Calculated properties

Formula; Space group; Functional; Remark; Result
YCrIrO₆; #163; r²SCAN+U; -; unit-cell volume (Z = 2) 216.7 Å³
NiCr₂SiO₆; #2; r²SCAN+U; -; unit-cell volume (Z = 2) 198.6 Å³
RhPb₂; #140; DFT-r2SCAN; -; "unit-cell volume (Z = 4) 265.9 Å³; volume per atom 22.16 Å³"
Rb₂WBr₂F₄; #139; r²SCAN+U+rVV10; -; "unit-cell volume 410.4 Å³; number of formula units Z 2; volume per atom 22.80 Å³"
Zn₄S₂SeTe; #156; MACE-MPA-0 (machine-learned potential); -; "unit-cell volume 186.9 Å³; number of atoms in the cell 8"
Pb₃MnV₂O₉; #63; PBE+U; -; unit-cell volume (60 atoms) 830.4 Å³
BaYCu₂Si₂; #164; DFT-r2SCAN; -; "unit-cell volume 129.5 Å³; number of atoms in the cell 6"
La₄Te₃SO₄; #8; MACE-MPA-0 (machine-learned potential); -; "unit-cell volume 540.3 Å³; number of formula units Z 2"
Ni3Sn2Sb; Cmcm; DFT-PBEsol; -; "unit-cell volume 401.3 Å³; number of atoms in the cell 24"
LiMg₂BTe₄; #121; B3LYP; -; unit-cell volume (16 atoms) 477.4 Å³
AgI; F-43m; r²SCAN+D4; -; unit-cell volume (8 atoms) 279.7 Å³
InB3N3Sb; Cm; DFT-HSE06; doubtful: it relaxed to a cell whose proportions differ from the given one's by over 8%; unit-cell volume (Z = 2) 297.5 Å³